Calculated properties

With r²SCAN+U, we obtain for V2Mg3O5 (#3) a conventional cell volume of 192.4 Å³ and a number of formula units Z of 2. Calculations on ScMgN (#129) with DFT-r2SCAN yield a volume of the unit cell of 1179 Å³ and a number of atoms in the cell of 78. With DFT-r2SCAN, we obtain for bismuth orthosilicate (Bi4Si3O12) (#220) a cell volume V of 1095 Å³, a number of formula units Z of 4 and a volume per atom of 14.41 Å³. Calculations on Zr13N15 (C2/m) with DFT-r2SCAN yield a unit cell volume of 728.6 Å³ and a number of formula units Z of 2. Calculations on D024 Pd3Zr with BLYP yield a volume of the unit cell (16 atoms) of 275.2 Å³ and a volume per atom of 17.20 Å³. With PET-OMat-S (machine-learned potential), we obtain for ZnCuNi2 (#12) a cell volume of 92.86 Å³ and a number of atoms in the cell of 8. With DFT-PBEsol, we obtain for AlGaNAs (#156) a unit cell volume of 64.23 Å³ and a number of formula units Z of 1. With r²SCAN+SOC, we obtain for Cu2Ba3Si4 (#12) a conventional cell volume (18 atoms) of 454.6 Å³ and a volume per atom of 25.26 Å³.